Simulation summary

r²SCAN run on 2H-tungsten(IV) selenide (P6₃/mmc, no. 194) finished: Se rms vibrational amplitude per axis at 0 K = 3.6 pm, Se rms vibrational amplitude per axis at 300 K = 7.3 pm, W rms vibrational amplitude per axis at 0 K = 2.7 pm, W rms vibrational amplitude per axis at 300 K = 6.5 pm
r²SCAN run on Cd₂TeSe (I4̄2d, no. 122) finished: Se rms vibrational amplitude per axis at 0 K = 4.6 pm, Se rms vibrational amplitude per axis at 300 K = 12.8 pm, Cd rms vibrational amplitude per axis at 0 K = 4.8 pm, Cd rms vibrational amplitude per axis at 300 K = 15.0 pm, Te rms vibrational amplitude per axis at 0 K = 4.2 pm, Te rms vibrational amplitude per axis at 300 K = 13.0 pm
r²SCAN run on SiO₂ (silicon(IV) oxide) (I4̄2d, no. 122) finished: O rms vibrational amplitude per axis at 0 K = 6.0 pm, O rms vibrational amplitude per axis at 300 K = 10.6 pm, Si rms vibrational amplitude per axis at 0 K = 4.3 pm, Si rms vibrational amplitude per axis at 300 K = 7.9 pm
r²SCAN run on CaAl₂As₂O₇ (R32, no. 155) finished: As rms vibrational amplitude per axis at 0 K = 4.0 pm, As rms vibrational amplitude per axis at 300 K = 9.1 pm